tantalum vanadium fluoride (TaVF7) (Cmcm, no. 63) | r2SCAN+U | total magnetic moment per formula unit 0.00 μB
titanium(III) oxyfluoride (Pmn21, no. 31) | DFT-r2SCAN (remark: the magnetic order is undecided) | total magnetic moment per formula unit 1.00 μB
KBe4AsSe3 (Amm2, no. 38) | r2SCAN+rVV10 | total magnetic moment per formula unit 0.00 μB
K2HfI6 (R-3) | rev-vdW-DF2 | total magnetic moment per formula unit 0.00 μB
TiMnO4 (I-4m2) | BLYP | total magnetic moment per formula unit 3.0 μB
titanium chromium sulfide (TiCrS2) (P-3m1, no. 164) | DFT-r2SCAN (remark: other calculations of this phase find no net moment) | total magnetic moment per formula unit 3.97 μB
molybdenum chromium silicide (MoCrSi2) (P21, no. 4) | DFT-r2SCAN (remark: doubtful; another spin order may be lower) | total magnetic moment per formula unit 1.74 μB
Pt-Pd-Fe compound Pt3PdFe3 (R3, no. 146) | DFT-PBE (remark: another spin order may be lower) | total magnetic moment per formula unit 10.16 μB
C28H26FeN4O18 (P-1, no. 2) | r2SCAN+rVV10 | total magnetic moment per formula unit 4.00 μB
magnesium zinc telluride (Mg2ZnTe3) (Pnnm, no. 58) | r2SCAN+rVV10 | total magnetic moment per formula unit 0.00 μB
Ag3ReCl2F6 (C2/m, no. 12) | DFT-r2SCAN | total magnetic moment per formula unit 0.00 μB
bismuth tin oxide (Bi12SnO20) (I23, no. 197) | DFT-HSE06 | total magnetic moment per formula unit 0.00 μB